Computed values

formula; space group; theory; result
Gd₃GaO₆; Cmc2₁, No. 36; Boltzmann equation in r2SCAN; "off-diagonal fraction κOD/κL at 300 K (BTE, r2SCAN) 7.00 %; mode-averaged phonon linewidth normalized by frequency at 300 K with the r2SCAN meta-GGA 2.0 %"
CuGaTeS; Cc; Boltzmann equation in r2SCAN; "off-diagonal fraction κOD/κL at 300 K (BTE, r2SCAN) 0.96 %; r2SCAN anisotropy ratio (max/min) of the lattice thermal conductivity κL at 300 K 1.27; κ_lat along the lowest-conductivity axis (T = 300 K, r²SCAN) 7.06 W/(m·K); mode-averaged phonon linewidth normalized by frequency at 300 K with the r2SCAN meta-GGA 1.9 %; r2SCAN BTE lattice thermal conductivity at 300 K, averaged over x, y and z 8.02 W/(m·K)"